1. La₃Fe₂Ge₂N₃ (I4/mmm, No. 139): r2SCAN + SOC orbital moments (spins along c, Fe) 0.056 μB
2. Rh₄Si₅ (P2₁/m, No. 11): r2SCAN meta-GGA (remark: metallic, and in good metals electrons carry most of the heat) bulk over shear modulus 1.94, longitudinal sound speed 6.80 km/s, transverse sound speed 3.76 km/s, mean sound speed 4.19 km/s, Debye temperature 515 K, minimum lattice thermal conductivity 1.4 W/(m K)